According to r2SCAN, La2Ni4ZnTl3 intermetallic (P-4m2, tetragonal) has a volume of the unit cell of 203.2 Å³, a number of formula units Z of 1 and a volume per atom of 20.32 Å³.
At the B3LYP level, the cadmium tantalum nitride Cd2TaN3 (Cmc21, orthorhombic) shows a volume of the unit cell of 381.4 Å³ and a number of formula units Z of 4.
According to PBE, Si2GeO6 (C222, orthorhombic) has a unit-cell volume of 268.1 Å³ and a number of atoms in the cell of 18.
According to PBE+U, the potassium cadmium manganese fluoride K2CdMnF6 (P4/mmm, tetragonal) has a conventional cell volume (Z = 1) of 167.1 Å³.
At the PBE level, zinc telluride (ZnTe) shows a volume of the unit cell (8 atoms) of 235.7 Å³.
At the SevenNet-0 (machine-learned potential) level, InGaAl2N4 (Cm) shows a volume of the unit cell of 195.8 Å³ and a number of formula units Z of 2.
At the r2SCAN level, the calcium nickel gold arsenide CaNiAu5As3 (Pm, monoclinic) shows a volume of the conventional unit cell (Z = 8) of 1488 Å³.
According to r2SCAN, the titanium tantalum carbide TiTaC (C2/m, monoclinic) has a cell volume V (Z = 4) of 160.6 Å³.
At the PBEsol level, the strontium titanium tin oxide Sr2TiSnO6 (C2/m, monoclinic) shows a volume of the conventional unit cell (Z = 2) of 249.6 Å³.
At the PBE level, the strontium lead tin oxide SrPbSn2O6 (Pmm2, orthorhombic) shows a unit cell volume (Z = 1) of 140.3 Å³.
At the HISS level, ZrV4W intermetallic (F-43m, cubic) shows a cell volume V (Z = 4) of 356.2 Å³.
According to PBE, MoO2 (Fm-3m) has a conventional cell volume of 121.7 Å³, a number of formula units Z of 4 and a volume per atom of 10.14 Å³.